formula	symmetry	method	magnetization M [μB per atom]
Ba3SnRuO7	I4mm, #107	r2SCAN	0.17
Gd3GaO6	R3, #146	r2SCANh	2.10
Ta4CoSi	Cmmm, #65	r2SCAN	0.00
PbO2	Pnma	r2SCAN	0.00
GeMoO5	P4/n, #85	r2SCAN+U	0.00
HfCu2Si2	I4/mmm, #139	r2SCAN	0.00
CuZn(SO4)2	C2/m	r2SCAN	0.00
C10H10CoN12O2	P2_1/c, #14	r2SCAN+rVV10	0.09